We ran DFT-PBE on Sc3Ca2Ge2Si2 [P21/c, no. 14] and found that its volume of the conventional unit cell (18 atoms) is 389.0 Å³.

We ran DFT-PBEsol on PbCuDy [P63mc, no. 186] and found that its volume of the conventional unit cell (Z = 2) is 129.4 Å³ and its volume per atom is 21.56 Å³.

We ran PET-MAD-S 1.6 (machine-learned potential) on Zr3AgZn2 [P4/mmm] and found that its volume of the conventional unit cell is 113.4 Å³, its number of atoms in the cell is 6 and its volume per atom is 18.90 Å³.

We ran DFT-r2SCAN on delta-TiN and found that its volume of the conventional unit cell is 76.21 Å³ and its number of atoms in the cell is 8.